Simulation summary

| Crystal | Symmetry | Case | Theory | Remark | Result |
|---|---|---|---|---|---|
| amorphous titanium yttrium zirconium oxide (Y/(Ti+Y+Zr) = 0.35, Zr/(Ti+Y+Zr) = 0.26) | - | - | r²SCAN+rVV10 | a learned potential made the glass | S_vib at T = 300 K 2.27 k_B per atom; zero-point energy (ZPE) 68.5 meV per atom |
| Pd2Au2Sn | I4/mmm | - | PBEsol+DMFT | - | linear specific heat coefficient γ 4.135 mJ/(mol K²) |
| Cu3Au3Zn | P63/m, #176 | - | r2SCAN meta-GGA | - | convex hull distance ΔE_hull 17 meV per atom; energy of cohesion 3.44 eV atom⁻¹; density of states at the Fermi energy 0.26 per eV per atom; bare linear specific-heat coefficient γb 4.34 mJ/(mol K²); ρ 13.87 g/cm3; formation enthalpy with spin-orbit coupling -0.099 eV atom⁻¹ |
| MnSiAl | P42/mmc, #131 | - | PBEsol+DMFT | - | linear specific heat coefficient γ 25.650 mJ/(mol K²) |
| CrF4 | C2/c | - | r²SCAN+U+rVV10 | - | Cv(50 K) 15.5 J/(mol K); Cv(100 K) 43.5 J/(mol K); Cv(200 K) 79.0 J/(mol K); Cv(298 K) 97.0 J/(mol K); Cv(600 K) 116.0 J/(mol K); Cv(1000 K) 121.5 J/(mol K) |
| NiPd4In | Cmmm, #65 | at a pressure of 6 GPa | PBEsol+DMFT | - | linear specific heat coefficient γ 25.704 mJ/(mol K²) |
| DyCo2Ge2 | I4/mmm, #139 | - | r2SCAN meta-GGA | - | convex hull distance ΔE_hull 0.0 meV per atom; density of states at the Fermi energy 0.49 per eV per atom; bare linear specific-heat coefficient γb 5.75 mJ/(mol K²); ρ 9.01 g/cm3; net non-4f magnetic moment 0.00 μB per formula unit |
| ZrMoO4 | C2/m, #12 | - | r²SCAN+U | - | Cv(50 K) 13.2 J/(mol K); Cv(100 K) 42.6 J/(mol K); Cv(200 K) 89.4 J/(mol K); Cv(298 K) 114.0 J/(mol K); Cv(600 K) 138.6 J/(mol K); Cv(1000 K) 145.8 J/(mol K) |